{"compound": "rhombohedral Ir2Se3", "space_group": "R-3c, No. 167", "method": "r²SCAN + spin-orbit coupling", "remark": "The undoped crystal's own electrons and holes change the coefficient by 10 μV/K or more up to 10¹⁸ per cm³ at 600 K and up to 10¹⁹ at 900 K, and the second set's often at heavier doping and lower temperature too. Those values hang on the gap, and on giving electrons and holes the same relaxation time. r2SCAN usually makes a gap too narrow. HSE06 gives these bands a gap of 1.07 eV", "undoped Seebeck coefficient at 300 K in the density-of-states scattering model [uV/K]": 853, "undoped Seebeck coefficient at 600 K in the density-of-states scattering model [uV/K]": 399, "undoped Seebeck coefficient at 900 K in the density-of-states scattering model [uV/K]": 239}
{"compound": "monoclinic C14H4S12", "space_group": "P2_1, No. 4", "method": "HSE06+D3", "lattice parameter a [Å]": 6.487, "cell length b [Å]": 18.22, "c lattice constant [Å]": 9.024, "theoretical density [g/cc]": 1.839, "avg. NN distance r_NN [Å]": 1.432, "β angle of the conventional unit cell [degrees]": 109.5}
{"compound": "triclinic C22H22CoN4O6", "space_group": "P-1, No. 2", "method": "r²SCAN+rVV10", "bulk modulus B [GPa]": 16}
{"compound": "cubic ZnW2O4", "space_group": "Fd-3m, No. 227", "system": "biaxial ε_∥ = -2.25%, (111) plane", "method": "DFT (r2SCAN)", "lowest q = 0 optical phonon frequency ν_opt (minus sign if imaginary) [cm^-1]": -415.2}